DFT results

Calculations on GaAlO3 in Pna21 with DFT-r2SCAN yield a constant-volume heat capacity at 50 K of 6.5 J/(mol K), a constant-volume heat capacity at 100 K of 26.0 J/(mol K), a constant-volume heat capacity at 200 K of 62.5 J/(mol K), a constant-volume heat capacity at 298 K of 85.5 J/(mol K), a constant-volume heat capacity at 600 K of 112.0 J/(mol K) and a constant-volume heat capacity at 1000 K of 120.0 J/(mol K).
Calculations on HfPdAgAl in F-43m with DFT-r2SCAN yield a formation energy relative to the convex hull of 102 meV atom⁻¹, a crystal binding energy relative to isolated atoms of 4.71 eV atom⁻¹, an electronic density of states at the Fermi level N(EF) of 0.36 per eV per atom, a γ_bare of 3.40 mJ/(mol K²), a volumetric mass density of 10.31 g cm⁻³ and a DFT+SOC formation energy of -0.474 eV atom⁻¹.
With DFT-r2SCAN, we obtain for La6CuAg5 in Cmmm a formation energy relative to the convex hull of 21 meV atom⁻¹, a crystal binding energy relative to isolated atoms of 3.72 eV atom⁻¹, an electronic density of states at the Fermi level N(EF) of 0.79 per eV per atom, a γ_bare of 22.3 mJ/(mol K²) and a volumetric mass density of 7.31 g cm⁻³.
Calculations on Ti3MoIr in Cmcm with DFT-r2SCAN yield a formation energy relative to the convex hull of 0.0 meV atom⁻¹, a crystal binding energy relative to isolated atoms of 5.92 eV atom⁻¹, an electronic density of states at the Fermi level N(EF) of 0.35 per eV per atom, a γ_bare of 4.15 mJ/(mol K²), a volumetric mass density of 9.19 g cm⁻³ and a DFT+SOC formation energy of -0.564 eV atom⁻¹.
Calculations on Ca4BiAsN in I4mm with r²SCAN+rVV10 yield a formation energy relative to the convex hull of 96 meV atom⁻¹, a crystal binding energy relative to isolated atoms of 3.92 eV atom⁻¹, an electronic density of states at the Fermi level N(EF) of 0.41 per eV per atom, a γ_bare of 6.65 mJ/(mol K²), a volumetric mass density of 4.38 g cm⁻³ and a DFT+SOC formation energy of -1.181 eV atom⁻¹.
Calculations on Gd2Ti4O11 in C2/c with DFT-r2SCAN yield a phonon entropy Sph(50 K) of 19 J/(mol K), a phonon entropy Sph(100 K) of 73 J/(mol K), a phonon entropy Sph(200 K) of 201 J/(mol K), a phonon entropy Sph(298 K) of 314 J/(mol K), a phonon entropy Sph(600 K) of 566 J/(mol K) and a phonon entropy Sph(1000 K) of 772 J/(mol K).
With DFT-r2SCAN, we obtain for MgIr2Al3 in Cmmm a formation energy relative to the convex hull of 83 meV atom⁻¹, a crystal binding energy relative to isolated atoms of 5.18 eV atom⁻¹, an electronic density of states at the Fermi level N(EF) of 0.23 per eV per atom, a γ_bare of 3.30 mJ/(mol K²), a volumetric mass density of 7.71 g cm⁻³ and a DFT+SOC formation energy of -0.701 eV atom⁻¹.
Calculations on Cr4N in Cmmm with PBEsol+DMFT yield a Sommerfeld parameter γ of 20.600 mJ/(mol K²).
With PBEsol+DMFT, we obtain for the TaPd2(010) surface in Immm (3.8 Å film) a Sommerfeld parameter γ of 5.157 mJ/(mol K²).
With DFT-r2SCAN, we obtain for Ni3CrS4 in P-43m a formation energy relative to the convex hull of 73 meV atom⁻¹, a crystal binding energy relative to isolated atoms of 4.24 eV atom⁻¹, an electronic density of states at the Fermi level N(EF) of 0.71 per eV per atom, a γ_bare of 13.36 mJ/(mol K²) and a volumetric mass density of 4.27 g cm⁻³.
Calculations on BaLaCuO4 in I4mm with PBEsol+DMFT yield a Sommerfeld parameter γ of 5.915 mJ/(mol K²).
Calculations on La4SiTeSe2 in P2/m with r²SCAN+rVV10 yield a formation energy relative to the convex hull of 28 meV atom⁻¹, a crystal binding energy relative to isolated atoms of 5.54 eV atom⁻¹, an electronic density of states at the Fermi level N(EF) of 0.40 per eV per atom, a γ_bare of 7.52 mJ/(mol K²), a volumetric mass density of 5.97 g cm⁻³ and a DFT+SOC formation energy of -1.835 eV atom⁻¹.
With PET-OMAD-S (machine-learned potential), we obtain for PtAg in P-6m2 a lowest q = 0 optical phonon frequency ν_opt (minus sign if imaginary) of 58.99 1/cm, an average linear thermal expansion coefficient at 300 K of 11.53 10⁻⁶/K, a linear thermal expansion coefficient perpendicular to the c axis at 300 K of 9.669 10⁻⁶/K, a CTE ∥ c at 300 K of 15.26 10⁻⁶/K, a heat-capacity-weighted average of the mode Grüneisen parameters at 300 K of 2.400 and a Cp at 300 K of 49.58 J/(mol K).
Calculations on Fe2Pu3N6 in I4/mmm with DFT-r2SCAN yield a formation energy relative to the convex hull of 0.0 meV atom⁻¹, a crystal binding energy relative to isolated atoms of 5.34 eV atom⁻¹, an electronic density of states at the Fermi level N(EF) of 0.40 per eV per atom, a γ_bare of 10.3 mJ/(mol K²), a volumetric mass density of 11.88 g cm⁻³ and a DFT+SOC formation energy of -1.010 eV atom⁻¹.
Calculations on YMn2Al2C in P4/mmm with PBEsol+DMFT yield a Sommerfeld parameter γ of 33.252 mJ/(mol K²).
Calculations on Hf3NiPd3As4 in Pm with DFT-r2SCAN yield a constant-volume heat capacity at 50 K of 94 J/(mol K), a constant-volume heat capacity at 100 K of 189 J/(mol K), a constant-volume heat capacity at 200 K of 246 J/(mol K), a constant-volume heat capacity at 298 K of 262 J/(mol K), a constant-volume heat capacity at 600 K of 271 J/(mol K) and a constant-volume heat capacity at 1000 K of 273 J/(mol K).